Q: What does HSE06 with spin–orbit coupling give for free carriers (electrons) in Ba<sub>3</sub>CaNb<sub>2</sub>O<sub>9</sub> (barium calcium niobium oxide) in P-3m1, #164?
A: The Seebeck coefficient at room temperature and a carrier concentration of 1e+18 cm⁻³ is -527 uV/K, the Seebeck coefficient at room temperature and a carrier concentration of 1e+19 cm⁻³ is -337 uV/K, the Seebeck coefficient at room temperature and a carrier concentration of 1e+20 cm⁻³ is -197 uV/K and the Seebeck coefficient at room temperature and a carrier concentration of 1e+21 cm⁻³ is -95 uV/K.

Q: What does r2SCAN+rVV10 give for K<sub>4</sub>CuAuSb<sub>2</sub> (potassium copper gold antimonide) in C2/m, #12?
A: The energy above the ground-state hull is 18 meV/atom, the E<sub>coh</sub> per atom is 2.64 eV per atom, the density ρ is 4.27 g/cc and the ΔH<sub>f</sub> (incl. SOC) is -0.487 eV per atom.

Q: What does HSE06 give for a Ga dopant on an Al site (site 1 of 3) in Mg-La-Zn-Al compound MgLa<sub>2</sub>Zn<sub>3</sub>Al<sub>4</sub> in C222, #21 (on 1 of 12 sublattice sites)?
A: The substitutional energy is -0.09 eV.

Task: estimate the r2SCAN result for YInSn in Cmcm.
Answer: Y 4d orbital occupancy per atom 2.2, DOS-weighted average of E − E<sub>F</sub> over occupied Y 4d states -2.01 eV, In 5s orbital occupancy per atom 1.2, DOS-weighted average of E − E<sub>F</sub> over occupied In 5s states -5.16 eV, In 5p orbital occupancy per atom 2.0 and DOS-weighted average of E − E<sub>F</sub> over occupied In 5p states -2.70 eV

Q: What does r2SCAN shifted to the HSE06 gap give for K3DyHo2O6 in C2/m?
A: The RI (long-wavelength limit) is 1.80, the high-frequency relative permittivity is 3.25, the refractive index at 589 nm is 1.83, the optical anisotropy Δn in the long-wavelength limit is 0.071, the birefringence Δn at 589 nm is 0.076 and the V<sub>d</sub> is 43.

Q: What does r2SCAN give for Mn<sub>6</sub>Co<sub>5</sub>Ge (manganese cobalt germanide) in Cmmm, #65?
A: The μ<sub>0M</sub> is 2.13 T and the P(E<sub>F</sub>) is 12 %.

Q: What does rVV10 give for Bi2Te3-type In2Te3 in R-3m (+4.5% uniaxial strain along [11-20], other dimensions held)?
A: The lowest zone-center optical phonon frequency (negative if imaginary) is -38.66 cm⁻¹.

Measurements on TiGe (orthorhombic, Pmm2) find a density of 5.86 g/cm³.
Q: What does r2SCAN give for TiGe (titanium germanide) in Pnma, #62 (spin polarization neglected)?
A: The density ρ is 6.28 g/cc, the E<sub>coh</sub> per atom is 4.91 eV per atom and the D(E<sub>F</sub>) is 0.218 per eV per atom.